Simulation summary

With DD-RSH-CAM, we obtain for N_O in RhInSr₃O₆ in R-3c a transition level above valence band (+1/0) of 0.65 eV, a transition level below conduction band (+1/0) of 3.95 eV, a transition level above valence band (0/-1) of 2.64 eV and a transition level below conduction band (0/-1) of 1.96 eV.
Calculations on LaMnF7 in P21/c with r2SCAN+U yield an energy above hull of 0.0 meV/atom and a density of 4.11 g/cm³.
With r2SCAN+DMFT at 600 K with a fixed double counting, we obtain for inverse Heusler CoFe₂Si a magnetic ions' share of the states at the poorer edge of the gap by DMFT, taken as 0 if there is no gap or a wide band sets it of 0.00 %.
Calculations on Sn₂Na₆S₇ in C2/c with DFT (r2SCAN) yield a theoretical least direct gap of 2.65 eV and a theoretical band gap with spin-orbit coupling of 2.65 eV.
With DFT (r2SCAN), we obtain for BiAg₃Y₂Se₆ in C2/m an elastic constant (C46) of 9.1 GPa.
With hybrid DFT (HSE06), we obtain for BeNd₂SrO₅ in Pna2₁ (remark: 4f levels left out) a theoretical band gap of 5.39 eV.
With DFT (PBEsol), we obtain for VMo7 in P4/mmm a volume of 15.0 Å³/atom.
Calculations on CaSnF₄ in P4/mmm with PET-MAD-S 1.6+D3(BJ) (machine-learned potential) yield a formation energy of -3.32 eV/atom.